r²SCAN+rVV10 run on HfTe5 (Cm, monoclinic) finished: elastic constant C46 = 0.6 GPa
r²SCAN+U run on Co3FeO8 (Cc) finished: elastic constant C46 = 1.8 GPa
r2SCAN run on Pd5Pt4Zn4 (I4/m, tetragonal) finished: elastic constant C16 = -20.8 GPa
r²SCAN+U run on TiVO4 (P21/c) finished: elastic constant C11 = 390 GPa, elastic constant C12 = 205 GPa, elastic constant C13 = 155 GPa, elastic constant C22 = 328 GPa, elastic constant C23 = 193 GPa, elastic constant C33 = 435 GPa
r2SCAN run on Ca2MgCu2 (Immm) finished: elastic constant C44 = 15.6 GPa, elastic constant C55 = 29.5 GPa, elastic constant C66 = 22.5 GPa
r2SCAN run on open-framework Si (Si24) (Cmcm) finished: elastic constant C44 = 36.7 GPa, elastic constant C55 = 42.5 GPa, elastic constant C66 = 53.4 GPa
r2SCAN run on Y2CoAuAl4 (Amm2) finished: elastic constant C11 = 155 GPa, elastic constant C12 = 91.7 GPa, elastic constant C13 = 42.6 GPa, elastic constant C22 = 185 GPa, elastic constant C23 = 63.1 GPa, elastic constant C33 = 145 GPa
r2SCAN run on CdAs (Pbca, orthorhombic) finished: elastic constant C44 = 20.0 GPa, elastic constant C55 = 34.8 GPa, elastic constant C66 = 27.9 GPa